{"formula": "trigonal InCdTmCl6", "sg": "P-31c, #163", "xc": "r2SCAN+rVV10", "distance to the next valence band [eV]": 0.36}
{"formula": "triclinic CrFe2LuO6", "sg": "P1, #1", "xc": "r2SCAN+U", "theoretical band gap [eV]": 0.80}